DFT results

KCrSe₂ in R3̄m by r2SCAN => density ρ 4.40 g/cm^3, decomposition energy (negative if stable) -57 meV per atom, cohesive energy 3.48 eV/atom
CuIr in P-6m2 by PBEsol => density ρ 16.28 g/cm^3, average distance from each atom to its closest neighbor 2.630 angstrom, lattice parameter a 2.654 angstrom, c-axis length 4.276 angstrom, average distance from the Cu site to its 12 nearest neighbors 2.642 angstrom